First-principles data

With DFT (r2SCAN), we obtain for FeGeN₂ in P6₃/mmc a unit cell volume of 81.34 Å³ and a number of formula units Z of 2.

Calculations on Mg2Rh3As3 in Immm with DFT (r2SCAN) yield a unit cell volume (Z = 4) of 555.5 Å³.

Calculations on strontium chloride in P-62m with DFT (PBEsol) yield a unit cell volume of 220.9 Å³ and a number of atoms in the cell of 9.

Calculations on ordered AgSn₀.₅Ge₀.₅Cl₃ in R3 with DFT (PBEsol) yield a unit cell volume (hexagonal axes) of 786.1 Å³ and a number of atoms in the cell of 30.

With r²SCAN+rVV10, we obtain for InGaS in P3m1 a unit cell volume (Z = 2) of 149.9 Å³.

Calculations on V₅O₄H(OH) in Cm with r²SCAN+U+rVV10 yield a unit cell volume (Z = 2) of 236.2 Å³.

Calculations on Ni₆GaSn in P-6m2 with DFT (r2SCAN) yield a unit cell volume (8 atoms) of 94.80 Å³.

With DFT (PBEsol), we obtain for Mg₃HgO₄ in P4/mmm a unit cell volume of 88.53 Å³ and a number of formula units Z of 1.

Calculations on Ga2Al3As5 in Cm with DFT (r2SCAN) yield a unit cell volume (20 atoms) of 456.5 Å³ and a volume per atom of 22.83 Å³.

With PBE+D3(BJ), we obtain for Al₂SeS in R3m a unit cell volume (hexagonal axes) of 274.6 Å³, a number of formula units Z of 3 and a volume per atom of 22.88 Å³.

With DFT (r2SCAN), we obtain for OsReO₄ in Cmmm a unit cell volume of 131.3 Å³, a number of formula units Z of 2 and a volume per atom of 10.94 Å³.

With OFR2, we obtain for TaRh₂ in Cmmm a unit cell volume of 176.9 Å³ and a number of formula units Z of 4.